Simulation summary

crystal & space group & theory & result \\
\hline
rock-salt gallium nitride & Fm-3m & DFT-LDA & unit cell volume 74.28 Å³; number of formula units Z 4 \\
LiReO4 & P-1 & r2SCAN meta-GGA & unit cell volume 517.7 Å³; number of atoms in the cell 36 \\
Ga2Si2O7 & C2/m & DFT (PBEsol) & cell volume V (Z = 2) 228.9 Å³ \\
HfNbCN & Pmma & PET-MAD-S 1.6 (machine-learned potential) & conventional cell volume 91.85 Å³; number of atoms in the cell 8 \\
SnGe9 & R3m & WC & unit cell volume (hexagonal axes) 740.4 Å³; number of formula units Z 3 \\
potassium carbonate & P2_1/c & r2SCAN meta-GGA & unit-cell volume (Z = 4) 372.0 Å³; volume per atom 15.50 Å³ \\
ordered Hf0.5Ti0.5WSi2 & Pm & r2SCAN meta-GGA & cell volume V 120.1 Å³; number of atoms in the cell 8 \\
AgBa2IO6 & I4/m & r2SCAN+rVV10 & conventional cell volume (20 atoms) 299.6 Å³ \\
sodium antimonate & Cmcm & r2SCAN meta-GGA & cell volume V (Z = 8) 456.1 Å³ \\
Sn2Pb3SeTe4 & I4/mmm & DFT (PBEsol) & cell volume V 630.8 Å³; number of atoms in the cell 20 \\
Ti2V10CrMo3 & Pmmm & DFT (PBEsol) & volume of the conventional unit cell (16 atoms) 217.6 Å³; volume per atom 13.60 Å³ \\
Y5Ru4Ni & P4/mmm & MACE-MPA-0 (machine-learned potential) & unit cell volume (Z = 1) 199.2 Å³ \\